TiS on 6H-SiC(0001); r2SCAN meta-GGA; interface energy per unit area: 1.22 J/m²
NbRhIrCu in F4̄3m; r2SCAN meta-GGA; reflectivity for light of wavelength 450 nm: 61 %; reflectivity for light of wavelength 550 nm: 53 %; reflectivity for light of wavelength 633 nm: 55 %; reflectivity for light of wavelength 650 nm: 55 %
Sc₃GaAl₃P₇ in R3m; PET-MAD-S 1.6 (machine-learned potential); K0: 73 GPa
Ga₂AlNP₂ in I4̄m2, uniaxial strain ∥ [001]: -1.5%; PET-OMAD-S+D3(BJ) (machine-learned potential); lattice thermal conductivity (κxx + κyy + κzz)/3 at 300 K: 27.87 W/m·K; κL (⊥ c, 300 K): 31.39 W/m·K; directionally averaged lattice thermal conductivity at 300 K without isotope scattering: 28.40 W/m·K
Zn₃Y in Pm3̄m; HSE06 hybrid DFT; lowest zone-center optical phonon frequency (negative if imaginary): 64.98 1/cm
Ag2HgSiTeSe3 in Cm; r²SCAN+rVV10; volumetric mass density: 6.36 g/cm3; energy relative to competing phases: 51 meV per atom; cohesive energy (E_coh): 3.05 eV/atom
RbAgYBr6 in C2; r²SCAN+rVV10; volume per atom: 35.6 Å³/atom
Y₂Ag₂Te₃Se in Cm; r²SCAN and r²SCAN+rVV10 (remark: signs depend on the cell's orientation); electronic EO coefficient r33^el: -1.78 pm/V; electronic EO coefficient r11^el: 1.78 pm/V; electronic EO coefficient r51^el: -0.43 pm/V; electronic EO coefficient r53^el: -0.56 pm/V; electronic EO coefficient r31^el: -0.60 pm/V; electronic EO coefficient r23^el: -0.28 pm/V
Cmcm Nb₂B₃ (010) contact to Pnma CuSbS₂ (001); r²SCAN+rVV10 with HSE06 band edges (remark: this method failed a lab check: a barrier's change between two metals on one substrate); Schottky barrier to the conduction band: 0.85 eV; Schottky barrier to the valence band: 0.79 eV
ScCoIr₂B₂ in Cccm, ε_biax = -1% in the (010) plane; HSE06 hybrid DFT (remark: doubtful: the differences between the cells may be largely numerical noise or rounding); density of electronic states g(E) within roughly 0.4 eV on either side of the Fermi level: 0.251 states/eV per atom
Sc2TiPt3 in Immm; r2SCAN meta-GGA (remark: metallic, and in good metals electrons carry most of the heat); K/μ: 2.93; longitudinal wave speed cL: 4.46 km/s; transverse acoustic velocity: 2.16 km/s; Debye-averaged speed of sound: 2.43 km/s; Debye temperature: 278 K; minimal lattice thermal conductivity (k_min): 0.72 W/m·K
Pt₃Si in C2/m, (001) surface, top layer a half layer of Pt, then Pt; r2SCAN meta-GGA; isotropic part of the surface stress tensor (positive for tension): 2.0 N/m
Zr₅Cu₂Al in I4/mmm; PET-OMat-S (machine-learned potential); VRH shear modulus G: 39.20 GPa; E_VRH: 104.1 GPa; C11: 140.0 GPa; C12: 72.27 GPa; C13: 88.30 GPa; C33: 129.6 GPa
CaHgZnS₃ in P3m1; DFT (PBEsol) (remark: doubtful); mean clamped-ion dielectric constant: 6.771; isotropically averaged refractive index n(λ → ∞): 2.602
Er₄Os₇Ge₆ in Im3̄m; r2SCAN meta-GGA; mean Bader basin volume V_Bader of Er: 13.6 Å3; mean Bader basin volume V_Bader of Os: 19.3 Å3; mean Bader basin volume V_Bader of Ge: 15.9 Å3
Ba₂Pd₃Ge₅ in Ibam; r2SCAN meta-GGA; PDOS(EF) of barium 5d orbitals per eV per atom of Ba: 0.42; PDOS(EF) of palladium 4d orbitals per eV per atom of Pd: 0.30; PDOS(EF) of germanium 4s orbitals per eV per atom of Ge: 0.068; PDOS(EF) of germanium 4p orbitals per eV per atom of Ge: 0.44
Mg2SnHg3Se3Te3 in Cm; DFT (PBEsol); lowest zone-center optical phonon frequency (negative if imaginary): 26.67 1/cm
SrCo₂V₂O₈ (strontium cobalt vanadate) in I4₁cd; r²SCAN+U; electron effective mass: 8.60 m0
C₈H₆S₂ in P2₁/c; HSE06 hybrid DFT; theoretical min. direct gap: 3.37 eV; theoretical SOC-corrected band gap: 3.21 eV
Sr₂Sb₂O₂Te₃ in C2/m, p-type conduction; HSE06 with spin–orbit coupling; Seebeck coefficient (1e+18 cm⁻³ doping, 300 K): 349 μV K⁻¹; Seebeck coefficient (1e+20 cm⁻³ doping, 300 K): 78 μV K⁻¹
Ta₃Y on an Al₂O₃ substrate; r2SCAN meta-GGA (remark: a learned potential made the glass); work function Φ of the detached electrode: 2.87 eV; work of separation with slabs frozen at the interface geometry: 2.93 J/m²
FeAl(BO₃)₂ in R3̄, for T = 600 K; r²SCAN+U; a-axis phonon thermal conductivity κph: 10 W/m·K; lattice thermal conductivity along [010]: 10 W/m·K; lattice thermal conductivity along the c axis: 8.6 W/m·K
La₃BeScS₇ in P6₃; r2SCAN meta-GGA; average La Bader charge: 1.95 e; average Be Bader charge: 1.68 e; average Sc Bader charge: 1.80 e; average S Bader charge: -1.33 e
RbAgSiF6 in P312; HISS; theoretical Eg: 6.36 eV
Zr₆Sb₂N in C2/m, (401̄) surface; r2SCAN meta-GGA; surface energy per unit area: 1.70 J/m²
Ba₂SrPt₂ in P4/mbm; r2SCAN meta-GGA; theoretical SOC-corrected band gap: 0.00 eV
ordered Cs₁.₅Li₁.₅Bi in R3̄m; DFT-LDA (remark: without LO-TO splitting); top zone-centre optical mode: 438 1/cm
Ag₂NiF₄ in Pbam, for T = 300 K; r²SCAN+U; frequency at 50% cumulative lattice thermal conductivity for 100 nm grains: 66 1/cm; frequency at 90% cumulative lattice thermal conductivity for 100 nm grains: 297 1/cm
Ca₂Sb in I4/mmm; r²SCAN+rVV10; Vzz at the Sb nucleus: -3.53 ×10²¹ V/m²; Sb quadrupolar asymmetry parameter ηQ: 0.00; magnitude of CQ(Sb): 46.3 MHz; highest nuclear quadrupole resonance frequency of antimony: 13.9 MHz
CsPtWO₆ in Imma; r2SCAN meta-GGA; Vzz at the Cs nucleus: -0.77 ×10²¹ V/m²; Cs quadrupolar asymmetry parameter ηQ: 0.85; magnitude of CQ(Cs): 0.064 MHz; highest nuclear quadrupole resonance frequency of cesium: 0.013 MHz; Vzz at the W nucleus: 16.7 ×10²¹ V/m²; W quadrupolar asymmetry parameter ηQ: 0.82
belovite-type NaSr₃Gd(PO₄)₃F; r2SCAN meta-GGA; elastic constant C11: 140 GPa; elastic constant C12: 54.3 GPa; elastic constant C13: 45.7 GPa; elastic constant C33: 165 GPa; elastic constant C44: 33.5 GPa; elastic constant C14: 4.8 GPa
IrNi3 in P4/mmm, (110) surface, 11.0 Å film; r2SCAN meta-GGA; magnetization M: 0.78 μ_B/atom